DFT results

Ni8CuZn2Si12P (space group F-43m, #216)
functional: DFT-PBEsol
unit cell volume (Z = 4): 1249 Å³

Ta2CTe2 (space group P-3m1, #164)
functional: r2SCAN+rVV10
unit cell volume: 98.65 Å³
number of formula units Z: 1